{"formula": "InGaTeSe", "sg": "P3m1", "xc": "r²SCAN+rVV10", "band gap pressure coefficient [meV/GPa]": -138, "theoretical band-gap deformation potential dE_g/d ln V [eV]": 3.16, "theoretical aV (lowest direct gap) [eV]": 3.15, "B [GPa]": 23.0}
{"formula": "ScTi2Cu6", "sg": "R-3m", "xc": "r²SCAN", "density of electronic states at εF [per eV per atom]": 0.67}
{"formula": "Na2HgO2", "sg": "I4/mmm", "xc": "r²SCAN", "principal EFG component Vzz at the Na site [×10²¹ V/m²]": 1.43, "η of the EFG at Na": 0.00, "magnitude of CQ(Na) [MHz]": 3.58, "highest-frequency Na NQR line [MHz]": 1.79, "principal EFG component Vzz at the O site [×10²¹ V/m²]": 14.5, "η of the EFG at O": 0.00}
{"formula": "Cs2CeAg2Te4", "sg": "C2/m", "xc": "r²SCAN+rVV10", "volume [Å³ per atom]": 35.2}
{"formula": "cubic CaLaZnGe", "sg": "F-43m", "xc": "r²SCAN", "unscreened intraband plasma energy [eV]": 4.31, "lowest bulk plasmon energy [eV]": 8.54, "αs (opaque sample) [%]": 44, "visible light transmittance of a 10 nm film [%]": 21, "mean imaginary part of the interband dielectric function from 800 to 2500 nm": 19}
{"formula": "NiPt5Sb", "sg": "P4/mmm", "case": "121Sb Mössbauer spectrum", "xc": "r²SCAN", "Sb Mössbauer shift δ (w.r.t. InSb) [mm/s]": 2.35, "e²qQ for Sb [mm/s]": 2.75, "principal EFG component Vzz at the Sb site [×10²¹ V/m²]": -6.28, "η of the EFG at Sb": 0.05}
{"formula": "α-Al4SiC4", "xc": "r²SCAN", "me* [m_e]": 0.33}
{"formula": "Ba2ZnF6", "sg": "P-3m1", "case": "+1.5% uniaxial strain along [0001]", "xc": "GGA-PBEsol", "lowest zone-centre optic mode frequency (negative when imaginary) [1/cm]": -60.50, "direction-averaged optical dielectric constant": 2.767, "direction-averaged n(0)": 1.663, "linear birefringence (e-ray index minus o-ray index)": -0.003}
{"formula": "tetragonal MgPd2Sn", "sg": "P4/mmm", "xc": "r²SCAN", "DOS at EF with SOC [per eV per atom]": 0.32}
{"formula": "beta-Ag3VO4", "case": "n-type conduction", "xc": "r²SCAN + SOC", "remark": "The undoped crystal's own electrons and holes change the coefficient by 10 μV/K or more up to 10¹⁸ per cm³ at 900 K, and the second set's often at heavier doping and lower temperature too. Those values hang on the gap, and on giving electrons and holes the same relaxation time. r2SCAN usually makes a gap too narrow. HSE06 gives these bands a gap of 1.98 eV", "peak thermoelectric power factor per relaxation time at room temperature [×10¹⁰ W/(m K² s)]": 3.4, "peak thermoelectric power factor per relaxation time at 600 K [×10¹⁰ W/(m K² s)]": 9.6, "peak thermoelectric power factor per relaxation time at 900 K [×10¹⁰ W/(m K² s)]": 17}
{"formula": "monoclinic Cu2NiSiO5", "sg": "C2/m", "case": "(1 1 -1) surface, outermost layer Cu, subsurface O, from the bulk band edges", "xc": "r²SCAN+U", "E_vac − E_CBM [eV]": 5.42}
{"formula": "tetragonal Th4AmO10", "sg": "I4/mmm", "xc": "r²SCAN", "current spin polarisation P [%]": 100}
{"formula": "tetragonal La5Sb4S", "sg": "I4/m", "xc": "r²SCAN+rVV10", "elastic constant C16 [GPa]": 20.1}
{"formula": "amorphous Si38Ti38Hf24 oxide", "xc": "r²SCAN+rVV10", "remark": "a learned potential made the glass", "density [g/cm3]": 4.559, "Young modulus [GPa]": 109.262, "average cation CN": 5.010, "mean bond length ⟨d⟩ [Å]": 1.882, "E_form [eV/atom]": -3.239}
{"formula": "Ca2AlTaO6", "sg": "R-3", "xc": "HSE", "theoretical band-gap energy [eV]": 5.82}
{"formula": "tetragonal AgMnF4", "sg": "I41md", "xc": "r²SCAN+U", "TC [K]": 39, "magnetic transition temperature (MFA) [K]": 59, "paramagnetic Curie temperature θp [K]": 59, "bandwidth of spin-wave excitations [meV]": 15, "spin stiffness D [meV Å²]": 21, "micromagnetic exchange constant [pJ/m]": 0.38}